Computed values

La11Fe4Ga9 (Cmmm) | r2SCAN | average Bader volume of La 24.3 Å^3 | average Bader volume of Fe 19.2 Å^3 | average Bader volume of Ga 27.4 Å^3
EuCuScTe3 (Cmcm, #63), 151Eu Mössbauer spectroscopy | r2SCAN+rVV10 | Eu isomer shift relative to EuF3 -12.8 mm/s | signed quadrupole coupling constant (QCC) of Eu -5.79 mm/s | EFG tensor eigenvalue Vzz for Eu -4.61 ×10²¹ V/m² | EFG asymmetry parameter η at the Eu site 0.20